triclinic Hf₂ZrSnO₈ (#1)
functional: MACE-MPA-0 (machine-learned potential)
unit-cell volume: 144.3 Å³
number of formula units Z: 1

RhPt2Al2 (P4/mmm)
functional: r²SCAN
volume of the unit cell (Z = 2): 140.6 Å³

BaCeN2 (P63/mmc)
functional: PBE
unit cell volume: 149.0 Å³
number of formula units Z: 2

orthorhombic WAl (#65)
functional: CHGNet 0.3.0 (machine-learned potential)
unit cell volume (Z = 2): 62.84 Å³
volume per atom: 15.71 Å³

CsInSn2Br6 (Pmn21)
functional: r2SCAN+rVV10
cell volume (20 atoms): 714.6 Å³

GeSSe (P3m1)
functional: PBE+D3(BJ)
unit cell volume (3 atoms): 62.43 Å³

trigonal Pt₂AuSn₂Te₂ (#164)
functional: r²SCAN
unit-cell volume: 165.5 Å³
number of formula units Z: 1
volume per atom: 23.64 Å³

tetragonal WTaNbRu₃ (#99)
functional: PBEsol
unit-cell volume: 91.52 Å³
number of atoms in the cell: 6

hexagonal FeS (#187)
functional: PBEsol
remark: not the ground state
unit cell volume (2 atoms): 25.45 Å³
volume per atom: 12.73 Å³

Ba(O2)3 (C2/c)
functional: r²SCAN
volume of the conventional unit cell (28 atoms): 455.6 Å³

orthorhombic CsRbLi₄BiSb (#25)
functional: HSE06
unit-cell volume: 252.9 Å³
number of atoms in the cell: 8
volume per atom: 31.61 Å³

cubic ScRh₂In (#225)
functional: r²SCAN
unit-cell volume: 261.1 Å³
number of atoms in the cell: 16